{"formula": "ScPtPdIn", "sg": "F-43m", "xc": "LDA", "cell volume V [Å³]": 267.4, "number of formula units Z": 4}
{"formula": "monoclinic intermetallic VMo2", "sg": "C2/m", "xc": "PBEsol", "cell volume V [Å³]": 173.8, "number of formula units Z": 4}